Calculated properties

* 4H-SiC covered by a-Mg0.9Al0.1O0.64N0.27: DFT (r2SCAN) (remark: a learned potential made the glass) insulator density 2.799 g/cm³, insulator's optical permittivity 3.536